Calculated properties

* mullite-type AlBO4Pb: r²SCAN E_f(V_O) at the surface 5.74 eV
* La5O12V2 (space group C2): r2SCAN+U E_f(V_O) at the surface 3.61 eV